Computed values

formula; symmetry; case; theory; surface ionisation potential of the most stable crystal face from one-shot GW [eV]; E_vac − E_CBM (G_0W_0) [eV]
MgSnI4; P-3m1; (0001) surface; band alignment in G0W0 (on r2SCAN's bands); 6.46; 3.32
wurtsalt ZrZnN₂(112̄0) slab; -; -; band alignment in G0W0 (on r2SCAN's bands); 4.99; 1.82
Ti₂PbO₆(101̄1) slab; P3̄1m; -; band alignment in G0W0 (on r2SCAN's bands); 8.30; 5.88